r2SCAN + SOC run on ordered Ga0.5Al0.5Sb (space group I-42d), conduction electrons (remark: The undoped crystal's own electrons and holes change the coefficient by 10 μV/K or more up to 10¹⁸ per cm³ at 900 K, and the second set's often at heavier doping and lower temperature too. Those values hang on the gap, and on giving electrons and holes the same relaxation time. r2SCAN usually makes a gap too narrow. HSE06 gives these bands a gap of 1.23 eV) finished: 900 K Seebeck coefficient when doped to 1e+18 carriers per cubic centimeter = -613 uV/K, 900 K Seebeck coefficient when doped to 1e+19 carriers per cubic centimeter = -464 uV/K, 900 K Seebeck coefficient when doped to 1e+20 carriers per cubic centimeter = -276 uV/K, 900 K Seebeck coefficient when doped to 1e+21 carriers per cubic centimeter = -120 uV/K
HSE06 + SOC run on sodium hexanitrorhodate(III) (Na3Rh(NO2)6) (space group R-3m), p-type carriers finished: 900 K Seebeck coefficient when doped to 1e+18 carriers per cubic centimeter = 806 uV/K, 900 K Seebeck coefficient when doped to 1e+19 carriers per cubic centimeter = 608 uV/K, 900 K Seebeck coefficient when doped to 1e+20 carriers per cubic centimeter = 409 uV/K, 900 K Seebeck coefficient when doped to 1e+21 carriers per cubic centimeter = 208 uV/K
HSE06 + SOC run on InAlN2 (space group I-42d), electrons finished: 900 K Seebeck coefficient when doped to 1e+18 carriers per cubic centimeter = -446 uV/K, 900 K Seebeck coefficient when doped to 1e+19 carriers per cubic centimeter = -253 uV/K, 900 K Seebeck coefficient when doped to 1e+20 carriers per cubic centimeter = -96 uV/K
r2SCAN + SOC run on NASICON sodium zirconium phosphate, p-type carriers finished: 900 K Seebeck coefficient when doped to 1e+18 carriers per cubic centimeter = 732 uV/K, 900 K Seebeck coefficient when doped to 1e+19 carriers per cubic centimeter = 534 uV/K, 900 K Seebeck coefficient when doped to 1e+20 carriers per cubic centimeter = 336 uV/K, 900 K Seebeck coefficient when doped to 1e+21 carriers per cubic centimeter = 143 uV/K
HSE06 + SOC run on LiScO2 (space group I41/amd), holes finished: 900 K Seebeck coefficient when doped to 1e+18 carriers per cubic centimeter = 861 uV/K, 900 K Seebeck coefficient when doped to 1e+19 carriers per cubic centimeter = 663 uV/K, 900 K Seebeck coefficient when doped to 1e+20 carriers per cubic centimeter = 465 uV/K, 900 K Seebeck coefficient when doped to 1e+21 carriers per cubic centimeter = 270 uV/K
HSE06 + SOC run on InNbO3 (space group R-3), p-type carriers finished: 900 K Seebeck coefficient when doped to 1e+18 carriers per cubic centimeter = 558 uV/K, 900 K Seebeck coefficient when doped to 1e+19 carriers per cubic centimeter = 362 uV/K, 900 K Seebeck coefficient when doped to 1e+20 carriers per cubic centimeter = 177 uV/K
r2SCAN + SOC run on niobium oxytribromide (NbOBr3) (space group P-421m), p-type carriers finished: 900 K Seebeck coefficient when doped to 1e+18 carriers per cubic centimeter = 779 uV/K, 900 K Seebeck coefficient when doped to 1e+19 carriers per cubic centimeter = 581 uV/K, 900 K Seebeck coefficient when doped to 1e+20 carriers per cubic centimeter = 382 uV/K, 900 K Seebeck coefficient when doped to 1e+21 carriers per cubic centimeter = 188 uV/K
r2SCAN + SOC run on BaMgPF (space group P4/nmm), p-type carriers finished: 900 K Seebeck coefficient when doped to 1e+18 carriers per cubic centimeter = 795 uV/K, 900 K Seebeck coefficient when doped to 1e+19 carriers per cubic centimeter = 596 uV/K, 900 K Seebeck coefficient when doped to 1e+20 carriers per cubic centimeter = 399 uV/K, 900 K Seebeck coefficient when doped to 1e+21 carriers per cubic centimeter = 212 uV/K